When NbMnNi (space group Imma) is calculated with r2SCAN, the D(E_F) is 1.17 per eV per atom. We ran r2SCAN on TaNi4Pd (space group F-43m) and found that its D(E_F) is 0.52 per eV per atom. When Y2ScRuGa3Ge2 (space group Amm2) is calculated with r2SCAN, the D(E_F) is 0.26 per eV per atom. We ran r2SCAN on Zr2AlSi2 (space group Immm) and found that its D(E_F) is 0.41 per eV per atom. We ran r2SCAN on TaCrNi (space group Amm2) and found that its D(E_F) is 0.92 per eV per atom. We ran r2SCAN on Y3CoZn2 (space group Pnma) and found that its D(E_F) is 0.57 per eV per atom. We ran r2SCAN on Mg2Si (magnesium silicide) (space group P4/nmm) and found that its D(E_F) is 0.28 per eV per atom. We ran r2SCAN on Zr8Pd3Ag (space group P4/mmm) and found that its D(E_F) is 0.56 per eV per atom. When Cu3Ag2In8 (space group Cmmm) is calculated with r2SCAN, the D(E_F) is 0.32 per eV per atom. When Y2AuSn (space group P21/m) is calculated with r2SCAN, the D(E_F) is 0.77 per eV per atom. We ran r2SCAN on LaSc2Au3 (space group P4/mmm) and found that its D(E_F) is 0.66 per eV per atom. We ran r2SCAN on La8YIn2 (space group Immm) and found that its D(E_F) is 1.12 per eV per atom. We ran r2SCAN on Hf2Ni3Zn (space group P4mm) and found that its D(E_F) is 0.40 per eV per atom. We ran r2SCAN on YbHfRh2 (space group P4/mmm) and found that its D(E_F) is 1.29 per eV per atom. When WRh3 (space group Pmmn) is calculated with r2SCAN, the D(E_F) is 0.85 per eV per atom. When V2CrCoIr2Al2 (space group P-4m2) is calculated with r2SCAN, the D(E_F) is 0.37 per eV per atom. We ran r2SCAN+rVV10 on Sr6Au2NS (space group P21/c) and found that its D(E_F) is 0.63 per eV per atom. We ran r2SCAN on Ti6Rh5Ga (space group Immm) and found that its D(E_F) is 0.85 per eV per atom. We ran r2SCAN on V2CrIr2CuAl2 (space group P-4m2) and found that its D(E_F) is 0.39 per eV per atom. When SrNi2As2 (space group I4/mmm) is calculated with r2SCAN, the D(E_F) is 0.63 per eV per atom. We ran r2SCAN on Ni2Rh3Pt (space group C2/m) and found that its D(E_F) is 1.16 per eV per atom. When RuAl4 (space group Cm) is calculated with r2SCAN, the D(E_F) is 0.33 per eV per atom. When Sr2Zn17 (space group R-3m) is calculated with r2SCAN, the D(E_F) is 0.32 per eV per atom. When HfPd3 (space group Pm-3m) is calculated with r2SCAN, the D(E_F) is 0.13 per eV per atom.